Computed values

Formula; Symmetry; Case; Theory; Remark; Result
rhombohedral Fe3VO6; R3, No. 146; -; DFT-PBEsol; "not the ground state; doubtful: the result may have an error that comes from the set-up or the analysis"; highest Gamma-point phonon wavenumber of the calculated cell 608.4 1/cm
hexagonal GaCoNb; P-62m, No. 189; -; DFT (r2SCAN); -; "real dielectric function ε_1(633 nm) 13; ε″(633 nm) 33"
bilayer with InOCl on top of ZrSeS; -; -; HSE06 with r2SCAN's spin-orbit shift; -; "computed E_g(ZrSeS) 1.38 eV; computed E_g(InOCl) 4.25 eV"
hexagonal CaBaS2; P63/mmc, No. 194; -; hybrid DFT (HSE06); -; "computed minimum direct band gap 3.65 eV; computed fundamental gap including spin–orbit effects 2.97 eV"
hexagonal RhCo3Sc2; P63/mmc, No. 194; -; DFT (r2SCAN); -; resistivity × MFP, worst axis 21.8 ×10⁻¹⁶ Ω m²
YPt2/4H-SiC(0001) interface; -; -; DFT (r2SCAN); -; interface energy E_int 1.72 J/m^2
P63/mmc Mg(0001) on Pm-3m RbCaF3(100), fit 2; -; -; r2SCAN+rVV10; this method failed a lab check: work of separation; separation work 0.425 J/m^2
a-Si50H33N17 (mass density 1.855 g cm⁻³); -; -; r2SCAN+rVV10; a learned potential made the glass; "harmonic specific heat at 100 K 0.306 J/g·K; harmonic specific heat at 150 K 0.484 J/g·K; harmonic specific heat at 200 K 0.637 J/g·K; harmonic specific heat at 250 K 0.762 J/g·K; harmonic specific heat at 300 K 0.864 J/g·K; harmonic specific heat at 400 K 1.01 J/g·K"
tetragonal Pb2ScKO6; P4/mmm, No. 123; at 6 GPa; DFT (r2SCAN); -; "a-axis length 4.058 Å; c 8.404 Å; mass density 7.133 g/cm³; mean nearest-neighbor separation 2.220 Å; mean Pb-site bond distance (CN = 6) 2.099 Å"
monoclinic AsP; P21/m, No. 11; Sb dopant on an As site (Sb_{As}), 1-in-16 replacement; r2SCAN+D3(BJ); doubtful; "a-axis length 4.576 Å; ΔV_atom/V_atom 1.006 %"
tetragonal TiGeO4; I-4, No. 82; -; DFT (r2SCAN); -; mean atomic volume 20.5 Å³ per atom
tetragonal In3CuP2Te2; P-4m2, No. 115; -; r2SCAN+rVV10 and r2SCAN; -; "electron Fröhlich parameter α_e 0.076; electron polaron binding energy E_p 2.4 meV; effective mass of the electron polaron 0.050 m0; hole Fröhlich coupling constant 0.214; E_bind of the hole polaron 6.7 meV"